Computed values

| compound | symmetry | method | result |
|---|---|---|---|
| Er4Ni2InGe4 | C2/m | r2SCAN | electron–phonon coupling constant λ 0.27; proportion of the total e-ph coupling strength λ carried by the three lowest-lying branches 12 %; superconducting transition temperature neglecting 4f magnetic moments 0.00 K; anisotropic superconducting T_c neglecting 4f magnetic moments 0.00 K; phonon-enhanced Sommerfeld coefficient 9.1 mJ/(K² mol of formula units); sum of the spin-up and spin-down DOS at the Fermi energy 0.28 per eV per atom |
| tetragonal ThNiSi | I4_1md, tetragonal | r2SCAN | electron–phonon coupling constant λ 0.61; proportion of the total e-ph coupling strength λ carried by the three lowest-lying branches 26 %; SC transition temperature (Tc) 2.3 K; T_c (anisotropic) 2.3 K; T_c^McMillan 2.6 K; Allen–Dynes T_c 2.7 K |
| tetragonal BaRh2Sn2 | I4/mmm, tetragonal | PBEsol + spin-orbit coupling | electron–phonon coupling constant λ 0.29; proportion of the total e-ph coupling strength λ carried by the three lowest-lying branches 51 %; SC transition temperature (Tc) 0.00 K; T_c (anisotropic) 0.00 K; phonon-enhanced Sommerfeld coefficient 5.8 mJ/(K² mol of formula units); sum of the spin-up and spin-down DOS at the Fermi energy 0.38 per eV per atom |
| tetragonal Ni5Pd3 | P4/mmm, tetragonal | PBEsol | minority-spin electron-phonon coupling constant λ 0.43; spin-resolved λ_tr for the minority channel 0.49 |
| orthorhombic Y2Ni2In | Cmmm, orthorhombic | r2SCAN | electron–phonon coupling constant λ 0.27; proportion of the total e-ph coupling strength λ carried by the three lowest-lying branches 30 %; SC transition temperature (Tc) 0.00 K; T_c (anisotropic) 0.00 K; phonon-enhanced Sommerfeld coefficient 7.6 mJ/(K² mol of formula units); sum of the spin-up and spin-down DOS at the Fermi energy 0.51 per eV per atom |
| monoclinic CrP2 (chromium diphosphide) | C2/m, monoclinic | r2SCAN | electron–phonon coupling constant λ 0.21; proportion of the total e-ph coupling strength λ carried by the three lowest-lying branches 36 %; SC transition temperature (Tc) 0.00 K; T_c (anisotropic) 0.00 K; phonon-enhanced Sommerfeld coefficient 1.7 mJ/(K² mol of formula units); sum of the spin-up and spin-down DOS at the Fermi energy 0.20 per eV per atom |
| cubic LaPt4In | F-43m, cubic | PBEsol + spin-orbit coupling | electron–phonon coupling constant λ 0.73; proportion of the total e-ph coupling strength λ carried by the three lowest-lying branches 50 %; SC transition temperature (Tc) 1.8 K; T_c (anisotropic) 1.9 K; T_c^McMillan 2.1 K; Allen–Dynes T_c 2.2 K |
| cubic BaAuGa | P2_13, cubic | PBEsol + spin-orbit coupling | electron–phonon coupling constant λ 0.20; proportion of the total e-ph coupling strength λ carried by the three lowest-lying branches 18 %; SC transition temperature (Tc) 0.00 K; T_c (anisotropic) 0.00 K; phonon-enhanced Sommerfeld coefficient 2.0 mJ/(K² mol of formula units); sum of the spin-up and spin-down DOS at the Fermi energy 0.24 per eV per atom |